Simulation summary

Formula, Space group, Theory, Result
C6H18FeHgN4Sb2Se5, "P-1, #2", r2SCAN+rVV10, average N Bader charge -1.16 e; average H Bader charge 0.16 e; average Hg Bader charge 0.38 e; average Fe Bader charge 1.25 e; average Sb Bader charge 0.93 e; average C Bader charge 0.32 e
Sn5RhLa3, "P-62m, #189", DFT (r2SCAN), average La Bader charge 1.39 e; average Rh Bader charge -0.99 e; average Sn Bader charge -0.64 e
MgTe2O5, "Pbcn, #60", DFT (r2SCAN), average Mg Bader charge 1.78 e; average Te Bader charge 2.40 e; average O Bader charge -1.31 e
Rh5Ti2P, "Pbam, #55", DFT (r2SCAN), average Ti Bader charge 1.55 e; average Rh Bader charge -0.58 e; average P Bader charge -0.19 e